Computed values

Li3MnAl2O6 (space group P-1) by r2SCAN+U shifted to the HSE06 gap → n(589 nm) at 35° from the b axis 1.72, principal refractive index at 589 nm (axis inclined 45° to c) 1.76, principal refractive index at 589 nm (axis inclined 51° to c) 1.87
SrBiO2F (space group P2_1/m) by DFT (r2SCAN) → energy above hull (E_hull) 43 meV/atom, atomization energy per atom 4.66 eV atom⁻¹, ρ 6.10 g/cc, spin-orbit-corrected formation energy per atom -2.451 eV atom⁻¹
(ClO2)SbF6 (space group P2/c) by r2SCAN+rVV10 → electron m* at 10° relative to the a axis 1.4 m₀, effective electron mass at 10° to the ab-plane normal 8.3 m₀
Sr2Cu5Al5 (space group Amm2) by DFT (r2SCAN) → absorption cross section per particle volume (C_abs/V) for a small sphere immersed in water, 400 to 700 nm 15 μm²/μm³, absorption cross section per particle volume (C_abs/V) for a small sphere immersed in water, 700 to 1350 nm 5.4 μm²/μm³
Cd3ZnSe3Te (space group Cm), at 4.5 GPa by r2SCAN0 → mean atomic volume 26.4 Å³ per atom
Cd2Sn2As3P (space group C2) by r2SCAN + spin-orbit coupling (remark: The undoped crystal's own electrons and holes change the coefficient by 10 μV/K or more up to 10¹⁸ per cm³ at 300 K, up to 10¹⁹ at 600 K and up to 10¹⁹ at 900 K, and the second set's often at heavier doping and lower temperature too. Those values, of which some even have their sign reversed, hang on the gap, and on giving electrons and holes the same relaxation time. r2SCAN usually makes a gap too narrow. HSE06 gives these bands a gap of 0.50 eV) → undoped σ/τ along the least conducting axis at 300 K 0.032 ×10¹⁸ per Ω m s, undoped σ/τ along the least conducting axis at 600 K 0.37 ×10¹⁸ per Ω m s, undoped σ/τ along the least conducting axis at 900 K 1.0 ×10¹⁸ per Ω m s
Hf2PN (space group P6_3/mmc) by DFT (r2SCAN) → E_f -1.57 eV atom⁻¹
Fr2TlGdF6 (space group Fm-3m) by DFT (r2SCAN) → net magnetic moment μ 0.70 Bohr magnetons per atom
Ba3Hf2VO9 (space group C2/m) by r2SCAN+U → MFA critical temperature Tc 21 K, θCW -22 K
RuNi2Cu (space group P-6m2) by DFT (r2SCAN) → basal-plane ρλ 6.247 10⁻¹⁶ Ω m², ρ0 × λ (∥ c) 6.981 10⁻¹⁶ Ω m²
D03 Fe3Ga (space group Fm-3m) by AM05 → E_f -0.10 eV atom⁻¹
YGeTe3 (space group Cmc2_1), temperature: 900, bands: hse06, carriers: holes, doping: 19 by strained cells' stresses (r2SCAN+rVV10) → longitudinal modulus used as AMSET input 40 GPa
SrWF6 (space group P-1), at 300 K by r2SCAN+U → heat capacity at constant volume (Cv) 2.27 MJ/(m³ K)
Zn2SnGeAs4 (space group I-4), m/n superlattice, m = 1, n = 1 by evGW@r2SCAN (remark: doubtful: a label or description may not fit the structure that was computed) → theoretical band-gap energy 0.91 eV
body-centered cubic Mo by HSE12s → DOS near EF (about ±0.2 eV) 0.449 states/eV per atom, average electron speed at the Fermi level 9.482 10⁵ m/s
Au3VSSe3 (space group R3m) by MN12-L (remark: doubtful: the gap is so narrow that the bands may be inverted) → hole effective mass mh* harmonically averaged over directions 0.371 m₀
TaCoGe (space group Pnma) by DFT (r2SCAN) → modulus of rigidity (G) 116 GPa, Young modulus 299 GPa, negative ratio of transverse to axial strain 0.29, ρ 12.6 g/cc, bulk modulus of elasticity 233 GPa, Ranganathan–Ostoja-Starzewski anisotropy index 0.24
C6H4N2O7U (space group C2) by r2SCAN + spin-orbit coupling → energy separation of the spin-split valence bands 53 meV, linear spin-splitting coefficient for holes 0.15 eV Å, conduction-band spin splitting Δc 15 meV
(111) Tl2Rh2O7 surface (space group Fd-3m), slab: large by RPBE → ΔE_O (RPBE) 2.64 eV
Ba2La2O5 (space group P4/mmm) by DFT (r2SCAN) → E_f -3.16 eV atom⁻¹
BaPt6Si4 (space group P1) by DFT (r2SCAN) → ρλ product along the least favorable axis 40.2 ×10⁻¹⁶ Ω m²
LiNbI6 (space group C2/m) by r2SCAN+rVV10 → energy above hull (E_hull) 45 meV/atom, atomization energy per atom 2.83 eV atom⁻¹, ρ 4.99 g/cc, spin-orbit-corrected formation energy per atom -0.682 eV atom⁻¹
Cu2GaSnTe4 (space group I-42m), 119Sn Mössbauer spectrum by r2SCAN+rVV10 → Sn isomer shift δ (vs. CaSnO3 or SnO2) 3.03 mm/s, ΔEQ(Sn) -0.08 mm/s, EFG tensor eigenvalue Vzz for Sn 0.94 ×10²¹ V/m², asymmetry parameter η of the Sn EFG tensor 0.00
C7H11NO4 (space group P21) by r2SCAN+rVV10 → number of electrons in occupied 2p states per C atom 2.6, DOS-weighted average of E − E_VBM over occupied C 2p states -5.06 eV, number of electrons in occupied 1s states per H atom 0.6, DOS-weighted average of E − E_VBM over occupied H 1s states -5.32 eV, number of electrons in occupied 2p states per O atom 4.7, DOS-weighted average of E − E_VBM over occupied O 2p states -3.42 eV